Task: estimate the HSE06 hybrid DFT result for Ta2MoFe (space group P4/mmm).
Answer: magnetization M 0.29 μ_B/atom

Task: estimate the PET-OMat-S (machine-learned potential) result for Na2LiNiH6 (space group Fm-3m).
Answer: polycrystalline longitudinal sound velocity 6.161 km s⁻¹, polycrystalline shear wave velocity 3.780 km s⁻¹ and ΘD (elastic) 599.0 K

Task: estimate the HSE06 hybrid DFT result for Tl3ZnCl5 (space group I4/mcm).
Answer: theoretical lowest direct bandgap 4.06 eV, theoretical electronic band gap Eg with SOC included 3.80 eV and theoretical Eg^dir (with SOC) 3.80 eV

Q: What does r2SCAN+rVV10 give for C3H8O6P2Zn (space group P2_1/c)?
A: The heat of formation is -1.10 eV per atom.

Task: estimate the DFT (PBEsol) result for Ti8VReOs2B12 (space group P2/m).
Answer: shear modulus 227 GPa and modulus of elasticity in tension 533 GPa

Q: What does r2SCAN meta-GGA give for amorphous Fe36Co34B30 (remark: a learned potential made the glass)?
A: The specific mass is 7.58 g cm⁻³.

Q: What does HSE06 hybrid DFT give for a disordered solid solution of Mg0.257Hg0.743Te (space group F-43m)?
A: The theoretical bandgap is 0.71 eV.

Task: estimate the HSE06 hybrid DFT result for CuMg2F6 (space group Cmce).
Answer: theoretical bandgap 5.46 eV

Q: What does r2SCAN meta-GGA give for PaPu2O8 (space group P1)?
A: The net spin moment μS from a spin-orbit calculation is 4.76 μB per formula unit.

Q: What does r2SCAN+rVV10 with HSE06 band edges give for Im-3m Ta(110) on F-43m HfPdSn(110) (remark: this method failed a lab check: a barrier's change between two metals on one substrate)?
A: The Schottky barrier to the conduction band is 0.22 eV and the Schottky barrier to the valence band is 0.36 eV.

Task: estimate the r2SCAN+rVV10 result for Pd(100) (Fm-3m) deposited on GeSe(100) (Pnma).
Answer: shortest interatomic distance across the interface 2.33 Å and interface dipole 0.959 eV

Q: What does r2SCAN meta-GGA give for HfRuSn (space group P-62m)?
A: The average Bader volume of Hf is 14.1 Å³, the average Bader volume of Ru is 21.2 Å³ and the average Bader volume of Sn is 19.9 Å³.

Q: What does DFT (PBEsol) give for HgIn2Se2Te2 (space group C2)?
A: The lowest zone-center optical phonon frequency (negative if imaginary) is 37.71 cm^-1.

Q: What does DFT (PBEsol) give for YN2 (space group C2/c)?
A: The electrical resistivity at 300 K is 31.1 μΩ cm.

Task: estimate the DFT (PBEsol) result for Sc4P3Te (space group P6_3/mmc).
Answer: bulk modulus K 95 GPa

Q: What does r2SCAN+rVV10 give for HfGeAs2 (space group Pmmn)?
A: The volume per atom is 18.7 Å³/atom.